DFT results

BaMg₂Bi₂ (P3̄m1) / HSE06 / electronic permittivity: 10.6 / refractive index: 3.26 / birefringence: 0.017 / reflectance below the gap: 0.281 / electronic polarisability: 30.8 Å³ per formula unit
NaFe₂(HPO₄)(PO₄) (P1̄) / r2SCAN+U / elastic constant (C24): 6.2 GPa / elastic constant (C25): -1.0 GPa / elastic constant (C26): 9.5 GPa / elastic constant (C34): 1.3 GPa / elastic constant (C35): -8.4 GPa / elastic constant (C36): 1.5 GPa
Mg₅VO₆ (P3̄m1) / HSE06 / calculated least direct gap: 3.43 eV
Zr3Fe2Pd2As4 (Pm) / r2SCAN / mean Bader basin volume (Zr): 14.0 Å³ / mean Bader basin volume (Fe): 12.9 Å³ / mean Bader basin volume (Pd): 18.8 Å³ / mean Bader basin volume (As): 22.1 Å³
Hf₃Pd₁₂Au (P4/mmm) / r2SCAN / permittivity at 633 nm (ε1): 24 / permittivity at 633 nm (ε2): 28
Sr₂MgPtO₆ (R3̄) / r2SCAN / rms displacement at 298 K (O, c): 0.108 Å / rms displacement at 298 K (O, perpendicular to c): 0.100 Å
GeO2 (P42/mnm), Si migration by the interstitial mechanism, rutile, charge +4 / r2SCAN / migration barrier (along [0 0 1]): 0.92 eV / upper bound on the migration barrier (in all three dimensions): 1.76 eV
In₃GaAl₂P₆ (Cm), neutral Al vacancy (V_Al) (site 1 of 2), supercell size: 36 atoms, reference: pure elements / PBEsol (remark: doubtful) / formation energy: 3.73 eV